Computed values

Formula & Space group & Functional & Result \\
\hline
CaAu2Al & R-3m & DFT-PBEsol & cell volume V (hexagonal axes, 12 atoms) 251.9 Å³ \\
Zr3NbIn2C2 & P3m1, #156 & DFT-r2SCAN & cell volume V 141.6 Å³; number of formula units Z 1 \\
SrCa3O4 & Pm-3m, #221 & r2SCAN+D3(BJ)-ATM & cell volume V 116.6 Å³; number of atoms in the cell 8 \\
CuBiNCl & R3m, #160 & DFT (LDA) & cell volume V (hexagonal axes) 200.8 Å³; number of formula units Z 3 \\
Co21Cu6Al25Ge2 & Cmmm, #65 & DFT-r2SCAN & cell volume V (Z = 2) 1268 Å³ \\
Au18Al17AsS36 & P-3m1, #164 & B3LYP & cell volume V 1479 Å³; number of formula units Z 1; volume per atom 20.54 Å³ \\
VCo2Ni & R-3m, #166 & MACE-MPA-0 (machine-learned potential) & cell volume V (hexagonal axes) 398.6 Å³; number of formula units Z 9 \\
As2SSe2 & R-3m, #166 & r2SCAN+D3(BJ) & cell volume V (hexagonal axes, 15 atoms) 329.4 Å³ \\
Cd4Hg2Se5Te & Cm, #8 & DFT-HSE06 & cell volume V 724.1 Å³; number of formula units Z 2 \\
CGe12Si3 & P3m1 & DFT-r2SCAN & cell volume V 334.7 Å³; number of atoms in the cell 16 \\
CsCr(CO3)2 & R-3, #148 & r2SCAN+U & cell volume V (hexagonal axes) 413.1 Å³; number of atoms in the cell 30 \\
L12 ZrRh3 & - & vdW-DF3-opt2 & cell volume V (4 atoms) 60.73 Å³; volume per atom 15.18 Å³ \\